Calculated properties

YPt2In (P6_3/mmc, hexagonal)
functional: DFT (r2SCAN)
hyperbolic bandwidth: 0.00 eV
C* (CIE L*C*h): 6
color coordinate L*: 76
a* value: 1
CIELAB b*: 6
minimum principal-axis plasma energy ħω_p,min: 4.15 eV

Ca2LaY5Te8 (C2/m, monoclinic)
functional: r2SCAN+rVV10
hyperbolic bandwidth: 0.00 eV
C* (CIE L*C*h): 22
color coordinate L*: 41
a* value: 21
CIELAB b*: -8
minimum principal-axis plasma energy ħω_p,min: 3.96 eV

Hf2CuGe4 (Cmcm, orthorhombic)
functional: DFT (r2SCAN)
hyperbolic bandwidth: 0.00 eV
C* (CIE L*C*h): 6
color coordinate L*: 80
a* value: 0.00
CIELAB b*: 6
minimum principal-axis plasma energy ħω_p,min: 2.34 eV

BaGe (Cmcm)
functional: DFT (r2SCAN)
hyperbolic bandwidth: 0.00 eV
C* (CIE L*C*h): 4
color coordinate L*: 70
a* value: 1
CIELAB b*: -4
minimum principal-axis plasma energy ħω_p,min: 0.84 eV